With r²SCAN+rVV10, we obtain for HgSi2O4Cl2 [P2_1/m, No. 11] a net magnetic moment of 0.00 μB per formula unit.
Calculations on LiHg2AlO4 [P2/c, No. 13] with PBEsol yield a net magnetic moment of 0.00 μB per formula unit.
With r²SCAN+U, we obtain for LaMnHfO5 [Pna2_1, No. 33] a net magnetic moment of 0.00 μB per formula unit.
With HSEsol, we obtain for TiCoCuZn [F-43m] (remark: other calculations of this phase find no net moment) a net magnetic moment of 1.80 μB per formula unit.